Calculated properties

Within r2SCAN+U, LaCu₃Ti₄O₁₂ (space group Im3̄) is found to have an E_hull of 28 meV atom⁻¹, a DOS at the Fermi level of 0.30 per eV per atom, a bare electronic specific heat coefficient γ of 14.2 mJ/(mol K²) and a crystallographic density Dx of 5.67 g/cc.